According to r²SCAN, half-Heusler IrZrAs in F-43m has an effective mass of electrons of 0.13 mₑ. According to r²SCAN, PuMnPbO6 in P-31c has an effective mass of electrons of 18.00 mₑ. According to r²SCAN, LuInB2O6 in R-3 has an effective mass of electrons of 0.55 mₑ. At the TASK level, silver orthotellurate (Ag6TeO6) in R-3 shows an effective mass of electrons of 0.52 mₑ. According to rVV10, CBr2Se4 in Pna2_1 (+0.75% uniaxial strain along [010]) (remark: doubtful: it relaxed to a cell whose proportions differ from the given one's by over 8%) has an effective mass of electrons of 0.46 mₑ. According to v2-sregTM, Ca4GeSe5 in I4 (remark: doubtful) has an effective mass of electrons of 0.42 mₑ. According to mBJ, Be2Cd3SSe4 in I-4m2 has an effective mass of electrons of 0.22 mₑ. At the rev-vdW-DF2 level, HfAg2Cl6 in R-3 shows an effective mass of electrons of 1.28 mₑ. At the r2SCAN+D3(BJ) level, WMoV2O10 in P-4 (remark: not the ground state; doubtful) shows an effective mass of electrons of 1.39 mₑ. According to r2SCAN+U, Ru2CoSr6O12 in C2/m has an effective mass of electrons of 43.00 mₑ. At the HISS+SOC level, InGaAl4P2Bi4 in Cm shows an effective mass of electrons of 0.04 mₑ. At the PBEsol level, YSF in P63/mmc shows an effective mass of electrons of 0.66 mₑ.